Computed values

- PbUO2(SeO3)2 (Pmc21): r²SCANh unit cell volume 813.1 Å³, number of atoms in the cell 48
- orthorhombic Ti2ZrNbO8 (C222, #21): SevenNet-l3i5 (machine-learned potential) unit cell volume (24 atoms) 313.5 Å³
- ScAgTi2O6 (I-42m): MACE-MPA-0+D3(BJ) (machine-learned potential) unit cell volume (Z = 2) 217.0 Å³
- tetragonal Hf2Si2PI (P4mm, #99): PBE unit cell volume 120.2 Å³, number of formula units Z 1
- Pd6SnBi2 (I4mm): r²SCAN+rVV10 unit cell volume (18 atoms) 341.8 Å³, volume per atom 18.99 Å³
- Gd2TiN3 (Immm): SevenNet-0 (machine-learned potential) unit cell volume 159.7 Å³, number of atoms in the cell 12, volume per atom 13.31 Å³
- monoclinic lanthanum calcium oxyborate (Cm, #8): PBE unit cell volume 476.3 Å³, number of formula units Z 2, volume per atom 13.23 Å³
- YSc (Pmma): r2SCAN unit cell volume (Z = 2) 116.9 Å³, volume per atom 29.22 Å³
- orthorhombic Rh2Ge (Pnma, #62): r²SCANh unit cell volume 165.0 Å³, number of atoms in the cell 12, volume per atom 13.75 Å³
- orthorhombic indium monosulfide (Pnnm, #58): r2SCAN unit cell volume (Z = 4) 198.7 Å³
- orthorhombic ZnAl2SiN4 (Pnma, #62): r2SCAN unit cell volume (32 atoms) 336.0 Å³
- tetragonal Sr3HfFe2O9 (P4/mmm, #123): SevenNet-l3i5 (machine-learned potential) unit cell volume 192.8 Å³, number of formula units Z 1